First-principles data

CaFe5P3 in Cmcm, No. 63 by DFT-r2SCAN → occupation n_3d per Fe atom 6.8, occupied Fe 3d band center relative to the Fermi level -2.82 eV, occupation n_3p per P atom 4.1, occupied P 3p band center relative to the Fermi level -4.84 eV
LiO2 (lithium superoxide) in P2_1/c, No. 14 by DFT-r2SCAN → bulk resistivity times mean free path along the axis where the product is largest 654 ×10⁻¹⁶ Ω m², spin polarization of the current -100 %
MgVRh2 in P4/mmm, No. 123 by DFT-r2SCAN → stiffness coefficient c11 248 GPa, stiffness coefficient c12 132 GPa, stiffness coefficient c13 135 GPa, stiffness coefficient c33 207 GPa, stiffness coefficient c44 95.9 GPa, stiffness coefficient c66 90.6 GPa
Pt7Ag5 in P2/m, No. 10 by DFT-PBEsol → Debye temperature (elastic) 249.0 K
CaSc6Se8 in Fm-3m, No. 225 by DFT-r2SCAN → K0 76 GPa
Na2Mg5Ga3 in I4/mmm, No. 139 by DFT-r2SCAN → volumetric mass density 2.76 g/cm^3, signed distance to the hull of all other phases (positive above) 49 meV per atom, E_coh per atom 2.01 eV per atom, density of states at the Fermi energy 0.30 per eV per atom
NaAlW2O8 (sodium aluminum tungstate) in C2/c, No. 15 by DFT-r2SCAN → hole effective mass at 14° from the a* axis 5.3 m0, hole band mass in a direction inclined at 14° to [001] 7.1 m0, hole effective mass along the b axis 8.8 m0
Sm2InTe in P4/mmm, No. 123 by DFT-r2SCAN (remark: 4f moments left out) → highest magnetic moment on any atom 0.26 μB, magnetization 0.00 T, absolute DOS spin polarization at EF 0.00 %, energy by which FM order is favored over the best competing order -10 meV per magnetic atom
SrZnInGa2 in Imm2, No. 44 by DFT-r2SCAN (remark: metallic, and in good metals electrons carry most of the heat) → electronic thermal conductivity κe at 300 K estimated using the Wiedemann-Franz law 49 W/mK, ratio of bulk modulus to shear modulus 1.57, longitudinal wave speed cL 4.07 km s⁻¹, speed of sound (transverse waves) 2.39 km s⁻¹, average speed of sound 2.65 km s⁻¹, TD 281 K, amorphous limit of the lattice thermal conductivity 0.62 W/mK
Ba4Sb2N in I4/mmm, No. 139 by r2SCAN+rVV10 → bulk resistivity times mean free path along the axis where the product is largest 239 ×10⁻¹⁶ Ω m², spin polarization of the current -72 %
MgMnTeO6 in P312, No. 149 by r2SCAN+U (remark: without LO-TO splitting) → top zone-centre optical mode 701 1/cm
La2HfO5 in Pnma by DFT-HSE06 → calculated minimum direct band gap 5.29 eV, calculated Eg^SOC 5.28 eV, calculated smallest direct gap including spin–orbit coupling (SOC) 5.28 eV